Simulation summary

| compound | symmetry | theory | result |
|---|---|---|---|
| TaP2 | C2/m | PBEsol | volume of the unit cell 186.9 Å³; number of atoms in the cell 12 |
| Al2HfSi | I-4m2 | PBEsol | volume of the unit cell 127.5 Å³; number of formula units Z 2; volume per atom 15.93 Å³ |
| Cd2SbAs2Cl | C2/c | r2SCAN+rVV10 | volume of the unit cell 657.8 Å³; number of atoms in the cell 24 |
| SiGeO4 | P21/c | rigid-ion Morse (force field) | volume of the unit cell (12 atoms) 106.5 Å³; volume per atom 8.877 Å³ |